r2SCAN with spin–orbit coupling gives MgCdGe2As4 in I-4 (remark: The undoped crystal's own electrons and holes change the coefficient by 10 μV/K or more up to 10¹⁸ per cm³ at 900 K, and the second set's often at heavier doping and lower temperature too. Those values hang on the gap, and on giving electrons and holes the same relaxation time. r2SCAN usually makes a gap too narrow. HSE06 gives these bands a gap of 1.10 eV) a σaa/τ at zero doping and T = 600 K of 0.0019 ×10¹⁸ per Ω m s, a σaa/τ at zero doping and T = 900 K of 0.043 ×10¹⁸ per Ω m s, an intrinsic c-axis conductivity normalised by the relaxation time τ at 600 K of 0.0020 ×10¹⁸ per Ω m s and an intrinsic c-axis conductivity normalised by the relaxation time τ at 900 K of 0.043 ×10¹⁸ per Ω m s.
HSE06 with spin–orbit coupling gives CuS2F in C2221, #20 an intrinsic c-axis conductivity normalised by the relaxation time τ at 300 K of 58 ×10¹⁸ per Ω m s, an intrinsic c-axis conductivity normalised by the relaxation time τ at 600 K of 59 ×10¹⁸ per Ω m s and an intrinsic c-axis conductivity normalised by the relaxation time τ at 900 K of 60 ×10¹⁸ per Ω m s.
HSE06 with spin–orbit coupling gives Sr2MgAsP in Cmc21, #36 a σaa/τ at zero doping and T = 900 K of 0.00017 ×10¹⁸ per Ω m s, a ratio of b-axis electrical conductivity to relaxation time at 900 K without doping of 3.1e-05 ×10¹⁸ per Ω m s and an intrinsic c-axis conductivity normalised by the relaxation time τ at 900 K of 5.4e-05 ×10¹⁸ per Ω m s.
HSE06 with spin–orbit coupling predicts that YWB4 in Pbam has an intrinsic c-axis conductivity normalised by the relaxation time τ at 300 K of 0.0020 ×10¹⁸ per Ω m s, an intrinsic c-axis conductivity normalised by the relaxation time τ at 600 K of 0.40 ×10¹⁸ per Ω m s and an intrinsic c-axis conductivity normalised by the relaxation time τ at 900 K of 2.8 ×10¹⁸ per Ω m s.
r2SCAN with spin–orbit coupling gives HfPtSi in Pnma (remark: The undoped crystal's own electrons and holes change the coefficient by 10 μV/K or more up to 10²⁰ per cm³ at 300 K, up to 10²¹ at 600 K and up to 10²¹ at 900 K, and the second set's often at heavier doping and lower temperature too. Those values, of which some even have their sign reversed, hang on the overlap, and on giving electrons and holes the same relaxation time. HSE06 gives these bands no gap) an intrinsic conductivity per unit relaxation time (σ/τ) at T = 300 K of 17 ×10¹⁸ per Ω m s, an intrinsic conductivity per unit relaxation time (σ/τ) at T = 600 K of 23 ×10¹⁸ per Ω m s and an intrinsic conductivity per unit relaxation time (σ/τ) at T = 900 K of 30 ×10¹⁸ per Ω m s.
r2SCAN with spin–orbit coupling predicts that SrYAuTe3 in P21/m, #11 (remark: The undoped crystal's own electrons and holes change the coefficient by 10 μV/K or more up to 10¹⁸ per cm³ at 600 K and up to 10¹⁹ at 900 K, and the second set's often at heavier doping and lower temperature too. Those values hang on the gap, and on giving electrons and holes the same relaxation time. r2SCAN usually makes a gap too narrow. HSE06 gives these bands a gap of 0.79 eV) has a relaxation-time-normalized electrical conductivity of the undoped crystal along its most conductive axis at 300 K of 0.00016 ×10¹⁸ per Ω m s, a relaxation-time-normalized electrical conductivity of the undoped crystal along its most conductive axis at 600 K of 0.051 ×10¹⁸ per Ω m s, a relaxation-time-normalized electrical conductivity of the undoped crystal along its most conductive axis at 900 K of 0.45 ×10¹⁸ per Ω m s, a second-largest eigenvalue of the σ/τ tensor at zero doping and 300 K of 9.4e-05 ×10¹⁸ per Ω m s, a second-largest eigenvalue of the σ/τ tensor at zero doping and 600 K of 0.032 ×10¹⁸ per Ω m s and a second-largest eigenvalue of the σ/τ tensor at zero doping and 900 K of 0.29 ×10¹⁸ per Ω m s.
r2SCAN with spin–orbit coupling gives Zr3Ni4Bi2Sb2 in I-42m, #121 (remark: The undoped crystal's own electrons and holes change the coefficient by 10 μV/K or more up to 10¹⁸ per cm³ at 600 K and up to 10¹⁹ at 900 K, and the second set's often at heavier doping and lower temperature too. Those values, of which some even have their sign reversed, hang on the gap, and on giving electrons and holes the same relaxation time. HSE06 gives these bands a gap of 0.59 eV) a σaa/τ at zero doping and T = 300 K of 6.2e-05 ×10¹⁸ per Ω m s, a σaa/τ at zero doping and T = 600 K of 0.041 ×10¹⁸ per Ω m s, a σaa/τ at zero doping and T = 900 K of 0.44 ×10¹⁸ per Ω m s, an intrinsic c-axis conductivity normalised by the relaxation time τ at 300 K of 3e-05 ×10¹⁸ per Ω m s, an intrinsic c-axis conductivity normalised by the relaxation time τ at 600 K of 0.025 ×10¹⁸ per Ω m s and an intrinsic c-axis conductivity normalised by the relaxation time τ at 900 K of 0.32 ×10¹⁸ per Ω m s.
HSE06 with spin–orbit coupling predicts that Zn2Si2AsP3 in C2, #5 has a relaxation-time-normalized electrical conductivity of the undoped crystal along its most conductive axis at 900 K of 6.9e-05 ×10¹⁸ per Ω m s, a second-largest eigenvalue of the σ/τ tensor at zero doping and 900 K of 6.2e-05 ×10¹⁸ per Ω m s and an undoped σ/τ along the least conducting axis at 900 K of 5.8e-05 ×10¹⁸ per Ω m s.
HSE06 with spin–orbit coupling gives wurtzite AlSb in P63mc an intrinsic conductivity per unit relaxation time (σ/τ) at T = 900 K of 0.0018 ×10¹⁸ per Ω m s.
r2SCAN with spin–orbit coupling predicts that cesium tin(IV) iodide (Cs2SnI6) in Fm-3m, #225 (remark: The undoped crystal's own electrons and holes change the coefficient by 10 μV/K or more up to 10¹⁸ per cm³ at 300 K, up to 10¹⁹ at 600 K and up to 10²⁰ at 900 K, and the second set's often at heavier doping and lower temperature too. Those values, of which some even have their sign reversed, hang on the gap, and on giving electrons and holes the same relaxation time. r2SCAN usually makes a gap too narrow. HSE06 gives these bands a gap of 0.64 eV) has an intrinsic conductivity per unit relaxation time (σ/τ) at T = 300 K of 0.027 ×10¹⁸ per Ω m s, an intrinsic conductivity per unit relaxation time (σ/τ) at T = 600 K of 0.55 ×10¹⁸ per Ω m s and an intrinsic conductivity per unit relaxation time (σ/τ) at T = 900 K of 1.9 ×10¹⁸ per Ω m s.
HSE06 with spin–orbit coupling gives BaAl2P2 in P21/c, #14 a relaxation-time-normalized electrical conductivity of the undoped crystal along its most conductive axis at 900 K of 0.0010 ×10¹⁸ per Ω m s, a second-largest eigenvalue of the σ/τ tensor at zero doping and 900 K of 0.00079 ×10¹⁸ per Ω m s and an undoped σ/τ along the least conducting axis at 900 K of 0.00050 ×10¹⁸ per Ω m s.
r2SCAN with spin–orbit coupling predicts that Ba4P2O in Cmce, #64 (remark: The undoped crystal's own electrons and holes change the coefficient by 10 μV/K or more up to 10¹⁸ per cm³ at 900 K, and the second set's often at heavier doping and lower temperature too. Those values hang on the gap, and on giving electrons and holes the same relaxation time. r2SCAN usually makes a gap too narrow. HSE06 gives these bands a gap of 1.58 eV) has a σaa/τ at zero doping and T = 900 K of 0.0059 ×10¹⁸ per Ω m s, a ratio of b-axis electrical conductivity to relaxation time at 900 K without doping of 0.0021 ×10¹⁸ per Ω m s and an intrinsic c-axis conductivity normalised by the relaxation time τ at 900 K of 0.0062 ×10¹⁸ per Ω m s.
HSE06 with spin–orbit coupling predicts that cubic magnesium germanide has an intrinsic conductivity per unit relaxation time (σ/τ) at T = 300 K of 0.00044 ×10¹⁸ per Ω m s, an intrinsic conductivity per unit relaxation time (σ/τ) at T = 600 K of 0.10 ×10¹⁸ per Ω m s and an intrinsic conductivity per unit relaxation time (σ/τ) at T = 900 K of 0.86 ×10¹⁸ per Ω m s.
HSE06 with spin–orbit coupling predicts that AgCd2GaTe4 in I-42m, #121 has a σaa/τ at zero doping and T = 600 K of 3e-05 ×10¹⁸ per Ω m s, a σaa/τ at zero doping and T = 900 K of 0.0026 ×10¹⁸ per Ω m s, an intrinsic c-axis conductivity normalised by the relaxation time τ at 600 K of 3.1e-05 ×10¹⁸ per Ω m s and an intrinsic c-axis conductivity normalised by the relaxation time τ at 900 K of 0.0026 ×10¹⁸ per Ω m s.
r2SCAN with spin–orbit coupling predicts that In2AsP in P-4m2, #115 (remark: The undoped crystal's own electrons and holes change the coefficient by 10 μV/K or more up to 10¹⁸ per cm³ at 600 K and up to 10¹⁹ at 900 K, and the second set's often at heavier doping and lower temperature too. Those values hang on the gap, and on giving electrons and holes the same relaxation time. r2SCAN usually makes a gap too narrow. HSE06 gives these bands a gap of 0.81 eV) has a σaa/τ at zero doping and T = 300 K of 4.3e-05 ×10¹⁸ per Ω m s, a σaa/τ at zero doping and T = 600 K of 0.020 ×10¹⁸ per Ω m s, a σaa/τ at zero doping and T = 900 K of 0.20 ×10¹⁸ per Ω m s, an intrinsic c-axis conductivity normalised by the relaxation time τ at 300 K of 4.2e-05 ×10¹⁸ per Ω m s, an intrinsic c-axis conductivity normalised by the relaxation time τ at 600 K of 0.020 ×10¹⁸ per Ω m s and an intrinsic c-axis conductivity normalised by the relaxation time τ at 900 K of 0.20 ×10¹⁸ per Ω m s.
r2SCAN with spin–orbit coupling predicts that Hg3BeTe4 in I-42m, #121 (remark: The undoped crystal's own electrons and holes change the coefficient by 10 μV/K or more up to 10¹⁹ per cm³ at 600 K and up to 10¹⁹ at 900 K, and the second set's often at heavier doping and lower temperature too. Those values, of which some even have their sign reversed, hang on the gap, and on giving electrons and holes the same relaxation time. r2SCAN usually makes a gap too narrow. HSE06 gives these bands a gap of 0.60 eV) has a σaa/τ at zero doping and T = 300 K of 0.010 ×10¹⁸ per Ω m s, a σaa/τ at zero doping and T = 600 K of 0.24 ×10¹⁸ per Ω m s, a σaa/τ at zero doping and T = 900 K of 0.81 ×10¹⁸ per Ω m s, an intrinsic c-axis conductivity normalised by the relaxation time τ at 300 K of 0.0076 ×10¹⁸ per Ω m s, an intrinsic c-axis conductivity normalised by the relaxation time τ at 600 K of 0.19 ×10¹⁸ per Ω m s and an intrinsic c-axis conductivity normalised by the relaxation time τ at 900 K of 0.65 ×10¹⁸ per Ω m s.
r2SCAN with spin–orbit coupling predicts that silicon monosulfide (SiS) in Cmc21, #36 (remark: The undoped crystal's own electrons and holes change the coefficient by 10 μV/K or more up to 10¹⁹ per cm³ at 600 K and up to 10¹⁹ at 900 K, and the second set's often at heavier doping and lower temperature too. Those values, of which some even have their sign reversed, hang on the gap, and on giving electrons and holes the same relaxation time. r2SCAN usually makes a gap too narrow. HSE06 gives these bands a gap of 0.83 eV) has an intrinsic conductivity per unit relaxation time (σ/τ) at T = 300 K of 0.0025 ×10¹⁸ per Ω m s, an intrinsic conductivity per unit relaxation time (σ/τ) at T = 600 K of 0.21 ×10¹⁸ per Ω m s and an intrinsic conductivity per unit relaxation time (σ/τ) at T = 900 K of 1.1 ×10¹⁸ per Ω m s.
HSE06 with spin–orbit coupling predicts that AgZnInSe3 in Cm, #8 has a relaxation-time-normalized electrical conductivity of the undoped crystal along its most conductive axis at 600 K of 0.00084 ×10¹⁸ per Ω m s, a relaxation-time-normalized electrical conductivity of the undoped crystal along its most conductive axis at 900 K of 0.029 ×10¹⁸ per Ω m s, a second-largest eigenvalue of the σ/τ tensor at zero doping and 600 K of 0.00058 ×10¹⁸ per Ω m s, a second-largest eigenvalue of the σ/τ tensor at zero doping and 900 K of 0.020 ×10¹⁸ per Ω m s, an undoped σ/τ along the least conducting axis at 600 K of 0.00052 ×10¹⁸ per Ω m s and an undoped σ/τ along the least conducting axis at 900 K of 0.018 ×10¹⁸ per Ω m s.
r2SCAN with spin–orbit coupling predicts that RbCuO in I4/mmm, #139 (remark: The undoped crystal's own electrons and holes change the coefficient by 10 μV/K or more up to 10¹⁸ per cm³ at 900 K, and the second set's often at heavier doping and lower temperature too. Those values hang on the gap, and on giving electrons and holes the same relaxation time. r2SCAN usually makes a gap too narrow; The holes are so heavy that they may hop rather than move in bands, which the calculation assumes) has an intrinsic conductivity per unit relaxation time (σ/τ) at T = 900 K of 0.0016 ×10¹⁸ per Ω m s.
r2SCAN with spin–orbit coupling predicts that In4GeSb2Te in I-42m (remark: The undoped crystal's own electrons and holes change the coefficient by 10 μV/K or more up to 10¹⁹ per cm³ at 300 K, up to 10¹⁹ at 600 K and up to 10¹⁹ at 900 K, and the second set's often at heavier doping and lower temperature too. Those values, of which some even have their sign reversed, hang on the gap, and on giving electrons and holes the same relaxation time. r2SCAN usually makes a gap too narrow. HSE06 gives these bands a gap of 0.22 eV) has a σaa/τ at zero doping and T = 300 K of 0.32 ×10¹⁸ per Ω m s, a σaa/τ at zero doping and T = 600 K of 0.90 ×10¹⁸ per Ω m s, a σaa/τ at zero doping and T = 900 K of 1.7 ×10¹⁸ per Ω m s, an intrinsic c-axis conductivity normalised by the relaxation time τ at 300 K of 0.26 ×10¹⁸ per Ω m s, an intrinsic c-axis conductivity normalised by the relaxation time τ at 600 K of 0.77 ×10¹⁸ per Ω m s and an intrinsic c-axis conductivity normalised by the relaxation time τ at 900 K of 1.5 ×10¹⁸ per Ω m s.
HSE06 with spin–orbit coupling gives CdInSbTe in R3m, #160 a σaa/τ at zero doping and T = 300 K of 1.8e-05 ×10¹⁸ per Ω m s, a σaa/τ at zero doping and T = 600 K of 0.011 ×10¹⁸ per Ω m s, a σaa/τ at zero doping and T = 900 K of 0.12 ×10¹⁸ per Ω m s, an intrinsic c-axis conductivity normalised by the relaxation time τ at 300 K of 1e-05 ×10¹⁸ per Ω m s, an intrinsic c-axis conductivity normalised by the relaxation time τ at 600 K of 0.0069 ×10¹⁸ per Ω m s and an intrinsic c-axis conductivity normalised by the relaxation time τ at 900 K of 0.078 ×10¹⁸ per Ω m s.
r2SCAN with spin–orbit coupling predicts that AgAsTeO6 in P-31c, #163 (remark: The undoped crystal's own electrons and holes change the coefficient by 10 μV/K or more up to 10¹⁸ per cm³ at 600 K and up to 10¹⁹ at 900 K, and the second set's often at heavier doping and lower temperature too. Those values, of which some even have their sign reversed, hang on the gap, and on giving electrons and holes the same relaxation time. r2SCAN usually makes a gap too narrow. HSE06 gives these bands a gap of 2.06 eV) has a σaa/τ at zero doping and T = 600 K of 0.0057 ×10¹⁸ per Ω m s, a σaa/τ at zero doping and T = 900 K of 0.14 ×10¹⁸ per Ω m s, an intrinsic c-axis conductivity normalised by the relaxation time τ at 600 K of 0.0044 ×10¹⁸ per Ω m s and an intrinsic c-axis conductivity normalised by the relaxation time τ at 900 K of 0.10 ×10¹⁸ per Ω m s.
r2SCAN with spin–orbit coupling predicts that Ba2LaZn2TaO8 in P4/mmm, #123 (remark: The undoped crystal's own electrons and holes change the coefficient by 10 μV/K or more up to 10¹⁸ per cm³ at 300 K, up to 10¹⁹ at 600 K and up to 10²⁰ at 900 K, and the second set's often at heavier doping and lower temperature too. Those values, of which some even have their sign reversed, hang on the gap, and on giving electrons and holes the same relaxation time. r2SCAN usually makes a gap too narrow. HSE06 gives these bands a gap of 1.27 eV) has an intrinsic conductivity per unit relaxation time (σ/τ) at T = 300 K of 0.025 ×10¹⁸ per Ω m s, an intrinsic conductivity per unit relaxation time (σ/τ) at T = 600 K of 0.62 ×10¹⁸ per Ω m s and an intrinsic conductivity per unit relaxation time (σ/τ) at T = 900 K of 2.1 ×10¹⁸ per Ω m s.
HSE06 with spin–orbit coupling predicts that Al2Te5 in C2/m, #12 has a relaxation-time-normalized electrical conductivity of the undoped crystal along its most conductive axis at 900 K of 0.0034 ×10¹⁸ per Ω m s, a second-largest eigenvalue of the σ/τ tensor at zero doping and 900 K of 0.0013 ×10¹⁸ per Ω m s and an undoped σ/τ along the least conducting axis at 900 K of 0.00057 ×10¹⁸ per Ω m s.
r2SCAN with spin–orbit coupling gives B2 TiBe (remark: The undoped crystal's own electrons and holes change the coefficient by 10 μV/K or more up to 10²¹ per cm³ at 300 K, up to 10²¹ at 600 K and up to 10²¹ at 900 K, and the second set's often at heavier doping and lower temperature too. Those values hang on the overlap, and on giving electrons and holes the same relaxation time. HSE06 gives these bands no gap) an intrinsic conductivity per unit relaxation time (σ/τ) at T = 300 K of 120 ×10¹⁸ per Ω m s, an intrinsic conductivity per unit relaxation time (σ/τ) at T = 600 K of 120 ×10¹⁸ per Ω m s and an intrinsic conductivity per unit relaxation time (σ/τ) at T = 900 K of 130 ×10¹⁸ per Ω m s.
HSE06 with spin–orbit coupling gives BaPdAs2 in Cmcm, #63 an intrinsic conductivity per unit relaxation time (σ/τ) at T = 300 K of 280 ×10¹⁸ per Ω m s, an intrinsic conductivity per unit relaxation time (σ/τ) at T = 600 K of 280 ×10¹⁸ per Ω m s and an intrinsic conductivity per unit relaxation time (σ/τ) at T = 900 K of 280 ×10¹⁸ per Ω m s.
HSE06 with spin–orbit coupling predicts that SrGeSe2 in Pmc21 has a σaa/τ at zero doping and T = 600 K of 0.00015 ×10¹⁸ per Ω m s, a σaa/τ at zero doping and T = 900 K of 0.010 ×10¹⁸ per Ω m s, a ratio of b-axis electrical conductivity to relaxation time at 600 K without doping of 0.00013 ×10¹⁸ per Ω m s, a ratio of b-axis electrical conductivity to relaxation time at 900 K without doping of 0.0083 ×10¹⁸ per Ω m s, an intrinsic c-axis conductivity normalised by the relaxation time τ at 600 K of 7.9e-05 ×10¹⁸ per Ω m s and an intrinsic c-axis conductivity normalised by the relaxation time τ at 900 K of 0.0047 ×10¹⁸ per Ω m s.
r2SCAN with spin–orbit coupling gives WAlB in Cmcm (remark: The undoped crystal's own electrons and holes change the coefficient by 10 μV/K or more up to 10²¹ per cm³ at 300 K, up to 10²¹ at 600 K and up to 10²¹ at 900 K, and the second set's often at heavier doping and lower temperature too. Those values, of which some even have their sign reversed, hang on the overlap, and on giving electrons and holes the same relaxation time. r2SCAN can close a real gap. HSE06 gives these bands no gap) a σaa/τ at zero doping and T = 300 K of 320 ×10¹⁸ per Ω m s, a σaa/τ at zero doping and T = 600 K of 330 ×10¹⁸ per Ω m s, a σaa/τ at zero doping and T = 900 K of 350 ×10¹⁸ per Ω m s, a ratio of b-axis electrical conductivity to relaxation time at 300 K without doping of 80 ×10¹⁸ per Ω m s, a ratio of b-axis electrical conductivity to relaxation time at 600 K without doping of 81 ×10¹⁸ per Ω m s and a ratio of b-axis electrical conductivity to relaxation time at 900 K without doping of 82 ×10¹⁸ per Ω m s.
HSE06 with spin–orbit coupling gives Sr3GaP3 in Cmce, #64 a σaa/τ at zero doping and T = 900 K of 0.00076 ×10¹⁸ per Ω m s, a ratio of b-axis electrical conductivity to relaxation time at 900 K without doping of 0.0012 ×10¹⁸ per Ω m s and an intrinsic c-axis conductivity normalised by the relaxation time τ at 900 K of 0.0014 ×10¹⁸ per Ω m s.
HSE06 with spin–orbit coupling predicts that Ag2HgGeS4 in I-42m, #121 has an intrinsic conductivity per unit relaxation time (σ/τ) at T = 900 K of 0.0042 ×10¹⁸ per Ω m s.
r2SCAN with spin–orbit coupling predicts that SrMg5Sb4 in P-3m1, #164 (remark: The undoped crystal's own electrons and holes change the coefficient by 10 μV/K or more up to 10¹⁸ per cm³ at 600 K and up to 10¹⁹ at 900 K, and the second set's often at heavier doping and lower temperature too. Those values hang on the gap, and on giving electrons and holes the same relaxation time. r2SCAN usually makes a gap too narrow. HSE06 gives these bands a gap of 0.71 eV) has an intrinsic conductivity per unit relaxation time (σ/τ) at T = 600 K of 0.011 ×10¹⁸ per Ω m s and an intrinsic conductivity per unit relaxation time (σ/τ) at T = 900 K of 0.16 ×10¹⁸ per Ω m s.
HSE06 with spin–orbit coupling predicts that indium nitride (InN) has an intrinsic conductivity per unit relaxation time (σ/τ) at T = 600 K of 0.0093 ×10¹⁸ per Ω m s and an intrinsic conductivity per unit relaxation time (σ/τ) at T = 900 K of 0.14 ×10¹⁸ per Ω m s.